Calculated properties

r²SCAN predicts that La3AcH8 in Pm-3m has a C_abs/V of a small sphere in water (400–700 nm) of 24 μm²/μm³ and a C_abs/V of a small sphere in water (700–1350 nm) of 20 μm²/μm³.

r2SCAN+U gives UGaSr₂O₆ in P2₁/c a modulus of the U atomic spin moment with SO coupling of 0.83 Bohr magnetons.

r²SCAN predicts that ThPr₂S₅ in Pnma (absolute temperature 300 K) has an a-axis κph within one 100 nm crystallite of 1.4 W m⁻¹ K⁻¹, a lattice contribution to the thermal conductivity along b within one grain of size 100 nm of 1.9 W m⁻¹ K⁻¹ and a lattice thermal conductivity κL of an individual 100 nm crystallite along the c axis of 1.7 W m⁻¹ K⁻¹.

r²SCAN predicts that Al₃Ga₃Nb₂ in P-4m2 has a bulk elastic modulus of 137 GPa.

r²SCAN gives a neutral Bi-on-La antisite in BaLaNiBiO6 in Cm (40-atom cell) a calculated HOMO-LUMO gap of 0.000 eV.

OFR2 gives RbP₃ in I4/mcm a ΔHf of 0.07 eV/atom.

r2SCAN+rVV10 predicts that Bi₄Y₅As in I4/mmm has a ħω_p (intraband, unscreened) of 1.86 eV, a lowest plasmon energy of 15.12 eV, a solar absorptivity of the opaque material of 60 %, a T_vis of a 10 nm film of 33 %, a hyperbolic spectral bandwidth Δ(ħω) of 0.00 eV and a mean imaginary dielectric constant ε₂ due to interband transitions at wavelengths of 800 to 2500 nm of 8.8.

r2SCAN+rVV10 gives monolayer BiOCl on Sc(0001) (remark: the sheet didn't stay whole) an ideal work of separation (unrelaxed) of 5.07 J/m^2, an interlayer spacing at the contact of 1.81 Å, a WF of the contact of 3.67 eV and a vacuum level (VL) shift due to the added sheet of 1.09 eV.

HSE06 predicts that Ga on As's site next to Te on As's site in zinc-blende GaAs in F-43m has a μ_spin(q = 0) of 1 Bohr magnetons and a μ_spin(q = -1) of 0 Bohr magnetons.

r2SCAN+rVV10 predicts that LiNaRb₂O₂ in Ibam has an electron effective mass along [010] of 0.38 m₀, an effective electron mass in the a direction of 0.39 m₀ and an effective electron mass in the c direction of 0.43 m₀.

HSE06 predicts that KBa3ZnTa3N8 in P21/c has a calculated direct band gap of 3.36 eV and a calculated SOC-corrected band gap of 3.24 eV.

r²SCAN predicts that Na₆O₉S₂ in Fm-3m (absolute temperature 300 K) has a median MFP of heat-carrying phonons of 9.0 nm, a median group velocity of heat-carrying phonons of 2.9 km s⁻¹ and a median relaxation time of heat-carrying phonons of 2.7 ps.

r2SCAN+rVV10 gives a film of Fm-3m Pt(111) on P-3m1 MgO₂H₂(0001) a shortest interfacial contact distance of 2.28 Å and an interfacial dipole of 1.30 eV.

r²SCAN predicts that AlSrH₅ in Pbcm (absolute temperature 300 K) has a phonon frequency below which 50% of the heat is carried of 62 cm-1 and a phonon frequency below which 90% of the heat is carried of 232 cm-1.

r2SCAN+rVV10 predicts that Bi₃Sn in R-3m has a mean Bader charge on tin atoms of 0.16 e and a mean Bader charge on bismuth atoms of -0.05 e.

Boltzmann equation in PET-MAD, on a structure that the potential relaxed and DFT didn't gives Nb₆MgO₁₆ in P1 (temperature: 300) an average lattice thermal conductivity at 300 K from the Boltzmann transport equation with a machine-learned potential of 3.29 W m⁻¹ K⁻¹, a MLIP-BTE lattice thermal conductivity κL in the best-conducting direction at 300 K of 4.18 W m⁻¹ K⁻¹, a lattice thermal conductivity along the least conductive direction at 300 K (BTE, machine-learned potential) of 2.37 W m⁻¹ K⁻¹, a max-to-min anisotropy ratio of the phonon thermal conductivity at 300 K from BTE calculations with a machine-learned force field of 1.76, a direction-averaged LTC in the isotopically pure limit at 300 K (MLP-based phonon BTE) of 3.29 W m⁻¹ K⁻¹ and a mean frequency-normalised phonon linewidth at 300 K from MLIP-based Boltzmann transport of 2.89 %.

r²SCAN gives CaAg2GaF8 in P2/m a mean Bader charge on silver atoms of 1.07 e, a mean Bader charge on calcium atoms of 1.70 e, a mean Bader charge on gallium atoms of 2.20 e and a mean Bader charge on fluorine atoms of -0.75 e.

r²SCAN gives a (100)-oriented SnMg₂SiAs₄ surface in I-4 (d_slab = 12.0 Å) a calculated Eg of 1.25 eV.

HSE06+BSE predicts that PdCs₂H₄ in I4/mmm has a lowest bright exciton energy of 2.703 eV.

r²SCAN gives ZnCu₂Ni in C2/m a reflectance at a wavelength of 450 nm of 56 %, a reflectance at a wavelength of 550 nm of 61 %, a reflectance at a wavelength of 633 nm of 63 % and a reflectance at a wavelength of 650 nm of 64 %.

r²SCAN gives KYS₂O₈ in P-3 an E_above_hull of 26 meV atom⁻¹, a cohesive energy of 5.05 eV/atom and a density ρ of 2.85 g/cc.

r2SCAN+U predicts that Pu₃PdCs₂O₁₂ in R-3 has an energy separation between the spin-up and spin-down valence band maxima of 0.31 eV and an energy of the other spin channel's band edge above the conduction band minimum of 0.56 eV.

r²SCAN predicts that CuIr₉Fe₂ in P4/mmm has a largest spin magnetic moment in an atom-centered sphere of 3.20 Bohr magnetons.

r²SCAN gives the F-vacancy pair (F_O–V_Zr) in monoclinic ZrO₂ in P2₁/c (remark: F_O–v_Zr can rearrange into a lower defect) a lowest energy found relative to the nearest-neighbour configuration for defects 3.61 Å apart in charge state -3 of 0.84 eV, a lowest energy found relative to the nearest-neighbour configuration for defects 3.75 Å apart in charge state -3 of 0.94 eV, a lowest energy found relative to the nearest-neighbour configuration for defects 3.96 Å apart in charge state -3 of 0.91 eV, a lowest energy found relative to the nearest-neighbour configuration for defects 4.31 Å apart in charge state -3 of 0.89 eV, a lowest energy found relative to the nearest-neighbour configuration for defects 4.57 Å apart in charge state -3 of 0.91 eV and a lowest energy found relative to the nearest-neighbour configuration for defects 4.81 Å apart in charge state -3 of 0.88 eV.

PBEsol+U gives AuScO₂ in R-3m (remark: without LO-TO splitting) a highest phonon wavenumber at q = 0 (without LO–TO splitting) of 663 cm-1.

RPA@r2SCAN gives Al₂MgGeN₄ in I-42m a ΔHf of -1.13 eV/atom.

SG4 predicts that Sn2AsTe in R3m has a near-Fermi-level density of states (DOS, window half-width ≈ 0.4 eV) of 0.450 states/eV per atom.

PBEsol predicts that TaZnAl in P4/nmm has a softest optical mode frequency at q = 0 (negative if unstable) of 97.21 cm-1, a phonon-limited in-plane resistivity ρab at 300 K of 18.07 μΩ-cm, a phonon-limited electrical resistivity ρc at 300 K of 39.24 μΩ-cm, an electron-phonon coupling constant λ of 0.474 and a conduction-electron mean free path at 300 K of 5.997 nm.

r2SCAN+rVV10 predicts that RbCs₂P₂ in C2/c has a ΔHf of -0.46 eV/atom.

r²SCAN gives the (20-1) surface of CaLa2Y2W2O12 in C2/m a surface energy σ of 1.29 J/m^2.

optB86b-vdW predicts that Ti₂CH₂ in P-3m1 has a total magnetic moment per atom of 0.00 μB/atom.

r2SCAN+U+rVV10 predicts that MnAgNaI₄ in I-4 has a Vzz(Mn) of -0.34 ×10²¹ V/m², an EFG asymmetry parameter η at the Mn site of 0.00, an unsigned quadrupole coupling constant (QCC) of Mn of 2.70 MHz, a position of the highest-frequency peak in the manganese NQR spectrum of 0.810 MHz, a Vzz(I) of -18.8 ×10²¹ V/m² and an EFG asymmetry parameter η at the I site of 0.95.